AcOH(10-10) slab (R-3m), 3.6 Å thick film
functional: HISS
valence band maximum below the vacuum level: 5.9 eV

Ga3AuHf2 (Cm)
functional: r²SCAN
mean interband ε″ (800–2500 nm): 36

Tl2TeI6 (P21/c)
functional: r2SCAN+rVV10
rms displacement u_rms of Tl along [100] at T = 298 K: 0.246 Å
rms displacement of Tl along the b axis at 298 K: 0.216 Å
root-mean-square displacement of thallium along the c axis at 298 K: 0.233 Å
rms displacement u_rms of Te along [100] at T = 298 K: 0.161 Å
rms displacement of Te along the b axis at 298 K: 0.158 Å
root-mean-square displacement of tellurium along the c axis at 298 K: 0.152 Å

C15H14CoN2O4 (P-1)
functional: r2SCAN+rVV10
C 2p orbital occupancy per atom: 2.6
centroid of the occupied C 2p PDOS (E_VBM = 0): -5.95 eV
O 2p orbital occupancy per atom: 4.7
centroid of the occupied O 2p PDOS (E_VBM = 0): -4.36 eV

VNb2Zr2N5 (P3m1)
functional: PBEsol
C33: 751.4 GPa
C44: 154.9 GPa
Poisson's ratio ν_H in the Hill approximation: 0.243
isotropic aggregate V_P: 8.374 km s⁻¹
polycrystalline shear wave velocity: 4.879 km s⁻¹
elastic Debye temperature θ_D: 730.6 K

Ca3Mn2O7 (I4/mmm)
functional: r2SCAN+U
minimum Mn–O interatomic distance: 1.86 Å
minimum Ca–O interatomic distance: 2.27 Å

Al2CoFe (P4/mmm)
functional: r²SCAN
unscreened Drude plasma energy: 2.82 eV
lowest principal unscreened plasma frequency: 2.71 eV
lowest plasmon energy: 19.47 eV
α_s (opaque sample): 48 %
VLT (10 nm film): 27 %
width of the photon-energy range with hyperbolic dispersion: 0.00 eV

In3GaAsSb3 (Pm)
functional: MACE-MPA-0 (machine-learned potential)
average volume per atom: 33 Å³ per atom

BaSr3Mg2P4 (Cm)
functional: PBEsol
lowest Γ-point phonon frequency excluding acoustic modes (imaginary reported as negative): 76.96 cm⁻¹
orientationally averaged electronic relative permittivity ε_r,∞: 8.356
directionally averaged long-wavelength refractive index: 2.891

Ru3W5 (Pm)
functional: PBEsol
calculated VBM–CBM gap: 0.0 eV

GaAl2YN4 (Pmm2)
functional: PET-OMAD-S (machine-learned potential)
lowest Γ-point phonon frequency excluding acoustic modes (imaginary reported as negative): 134.5 cm⁻¹

SmMgPt (P-62m)
functional: r²SCAN
remark: 4f levels left out
calculated fundamental gap including spin–orbit effects: 0.00 eV